Computed values

tetragonal Ga2Zr in #141
functional: DFT-r2SCAN
position of the reflectivity dip: 630 nm
reflectance at the dip minimum: 52 %

diamond-cubic Ge in Fd-3m, As on Ge's site next to Bi on Ge's site
functional: DFT-HSE06
remark: shallow levels aren't counted
upper limit of the stable charge-state range: 2 e
lowest stable net charge: 0 e

monoclinic HfScS3 in #11
functional: DFT-r2SCAN
remark: metallic, and in good metals electrons carry most of the heat
B/G: 1.77
longitudinal wave velocity: 4.75 km/s
shear wave velocity: 2.70 km/s
average elastic wave velocity vm: 3.00 km/s
TD: 324 K
minimum lattice contribution to the thermal conductivity: 0.74 W/(m K)

aluminum antimonide
functional: HSEsol
TD: 300 K
experiment: Debye temperature 292 K (zincblende, 300 K)

tetragonal In2Zn5Te8 in #119
functional: r2SCAN and r2SCAN+rVV10
static k value: 11.7

CaNbP in P4/nmm, on the lattice of CaZrP
functional: DFT-r2SCAN
DOS near EF (about ±0.2 eV): 0.840 states/eV per atom
direction-averaged Drude plasma frequency: 2.473 eV
unscreened plasma energy in the basal plane: 2.743 eV
ωp ∥ c: 1.816 eV
orientationally averaged ρλ figure of merit: 22.52 10⁻¹⁶ Ω m²
basal-plane ρλ: 20.56 10⁻¹⁶ Ω m²

orthorhombic CuGdO3 in #62
functional: DFT-r2SCAN
shear modulus G: 61.2 GPa
modulus of elasticity: 159 GPa
Poisson coefficient: 0.30
volumetric mass density: 7.69 g/cm³
bulk modulus B: 117 GPa
universal anisotropy factor AU: 1.0

cubic perovskite cesium trichlorostannate
functional: DFT-PBEsol
bulk modulus K: 26 GPa

cubic Ca6Ge2NF in #225
functional: DFT-r2SCAN
electron density-of-states effective mass: 0.36 m_e
CB effective density of states at room temperature: 5.4e+18 cm^-3
energy separation to the next conduction band: 0.00 eV
effective mass (holes): 0.13 m_e
density of states effective mass of holes: 0.49 m_e
300 K effective density of valence-band states NV: 8.5e+18 cm^-3

NiZrSe2 in P2/m
functional: DFT-r2SCAN
volume-normalised absorption cross-section of a small spherical particle in water over 400–700 nm: 14 μm²/μm³
volume-normalised absorption cross-section of a small spherical particle in water over 700–1350 nm: 5.7 μm²/μm³

triclinic Ag5Ca2F12 in #2
functional: DFT-r2SCAN
300 K effective density of valence-band states NV: 3.3e+20 cm^-3
separation of the two highest valence bands in the VBM spin channel: 0.01 eV
energy offset to the valence-band maximum of the other spin channel: 0.17 eV

Au4AgIn in Cmmm
functional: DFT-r2SCAN
enthalpy of formation: -0.11 eV/atom

tetragonal YBa2HO3 in #129, v_{H}
functional: DD-RSH-CAM
ε(+1/0) − Ev: 3.91 eV
Ec − ε(+1/0): 1.90 eV
ε(0/−1) − Ev: 4.66 eV
Ec − ε(0/−1): 1.15 eV

C12H12CdCl2N2O2 in P-1, N vacancy
functional: r2SCAN+rVV10 with HSE06 band edges
zero-phonon line (ZPL) for electron capture at q = +1: 1.84 eV
lattice relaxation energy for electron capture by the +1 charge state: 0.35 eV
⟨ħω⟩ (e⁻ capture, initial q = +1): 134 meV
classical CC-diagram barrier to nonradiative electron trapping by a defect of charge +1: 1.58 eV
peak emission energy Eem for electron capture at charge +1 (if radiative): 1.49 eV

α-vanadia, Ti_{V}
functional: r2SCAN+rVV10 with HSE06 band edges
zero-phonon line (ZPL) for electron capture at q = 0: 1.94 eV
lattice relaxation energy for electron capture by the 0 charge state: 1.18 eV
⟨ħω⟩ (e⁻ capture, initial q = 0): 72 meV
lower limit of the Huang-Rhys parameter for electron capture at q = 0: 16.3
peak emission energy Eem for electron capture at charge 0 (if radiative): 0.77 eV

tetragonal PtBa2 in #136
functional: DFT-r2SCAN
position of the reflectivity dip: 440 nm
reflectance at the dip minimum: 17 %